Tl₂MnF₆ (P3̄m1, #164) by DFT (r2SCAN) -> bulk modulus B 33 GPa
Al₄Sb₃As (P4̄3m, #215) by r²SCAN+rVV10 -> bulk modulus B 61 GPa
CaB₂O₄ (calcium metaborate) (P2₁/c, #14) by DFT (r2SCAN) -> bulk modulus B 169 GPa
CrMnSi₂ (P2₁, #4) by DFT (r2SCAN) -> bulk modulus B 198 GPa
LiPt₈Cu₁₅ (Fmmm, #69) by DFT (r2SCAN) -> bulk modulus B 190 GPa
TiTaCu₂Ge₄ (P4mm, #99) by PET-OMat-S (machine-learned potential) -> bulk modulus B 127 GPa
Ca₂NiSi₂ (C2/m, #12) by DFT (r2SCAN) -> bulk modulus B 64 GPa
HfZr₄Cu (P4/mmm, #123) by PET-MAD-S 1.6 (machine-learned potential) -> bulk modulus B 86 GPa
VMoO2 (Pc) by r²SCAN+U -> bulk modulus B 153 GPa
Ba₂P₂TeO₉ (P1̄, #2) by DFT (r2SCAN) -> bulk modulus B 54 GPa
Ba4Ag3AuSb4 (C2) by PET-MAD-S 1.6 (machine-learned potential) -> bulk modulus B 44 GPa
Ca₃Hf₃MoN₈ (R3̄m, #166) by DFT (r2SCAN) -> bulk modulus B 171 GPa
MgHfPt₂ (Fm3̄m, #225) by DFT (r2SCAN) -> bulk modulus B 171 GPa
TaNb₅AsSb₅ (Imm2, #44) by MACE-MPA-0 (machine-learned potential) -> bulk modulus B 152 GPa
kappa-phase Zr₉Mo₄B by DFT (r2SCAN) -> bulk modulus B 136 GPa
Tb₃ReB₇ (Cmcm, #63) by DFT (r2SCAN) -> bulk modulus B 175 GPa
PtTe (R-3m) by r²SCAN+rVV10 -> bulk modulus B 68 GPa
rock-salt ThGe by DFT (r2SCAN) -> bulk modulus B 91 GPa
Ti4VC4 (I4/m) by DFT (r2SCAN) -> bulk modulus B 214 GPa
Ho₁₀In₃Bi₃ (P6̄2m, #189) by r²SCAN+rVV10 -> bulk modulus B 66 GPa
CaCuPtSi2 (I-4m2) by hybrid DFT (HSE06) -> bulk modulus B 114 GPa
BaSrScTiO₆ (F4̄3m, #216) by DFT-PBEsol -> bulk modulus B 154 GPa
Ba₃Mg₂Au₄Zn₂ (P3̄m1, #164) by DFT (r2SCAN) -> bulk modulus B 42 GPa
KNbSe₂ (Cm, #8) by r²SCAN+rVV10 -> bulk modulus B 56 GPa